formula	space group	functional	result
Sr2Ag2Al3	C2/m	r²SCAN	unscreened plasma energy of the conduction electrons 4.27 eV; lowest of the three principal unscreened plasma energies 3.52 eV; ħω of the lowest plasmon 10.47 eV; quasi-static Q_LSPR (−ε1/ε2) at 633 nm 0.32; solar absorptance at zero transmittance 41 %; luminous transmittance T_lum for a 10 nm thin film 28 %
triclinic NiCu2Zn9	P-1, triclinic	r²SCAN	unscreened plasma energy of the conduction electrons 8.08 eV; lowest of the three principal unscreened plasma energies 7.89 eV; ħω of the lowest plasmon 12.63 eV; quasi-static Q_LSPR (−ε1/ε2) at 633 nm 0.58; solar absorptance at zero transmittance 25 %; luminous transmittance T_lum for a 10 nm thin film 17 %
orthorhombic MnPd3Au2	Cmmm, orthorhombic	r²SCAN	unscreened plasma energy of the conduction electrons 5.54 eV; lowest of the three principal unscreened plasma energies 5.27 eV; quasi-static Q_LSPR (−ε1/ε2) at 633 nm 0.16; solar absorptance at zero transmittance 38 %; luminous transmittance T_lum for a 10 nm thin film 24 %; interband ε2 averaged over 800–2500 nm 25
Sr3Pt4Sb4	Immm	r²SCAN+rVV10	unscreened plasma energy of the conduction electrons 3.41 eV; lowest of the three principal unscreened plasma energies 2.26 eV; ħω of the lowest plasmon 12.89 eV; quasi-static Q_LSPR (−ε1/ε2) at 633 nm 0.34; solar absorptance at zero transmittance 47 %; luminous transmittance T_lum for a 10 nm thin film 43 %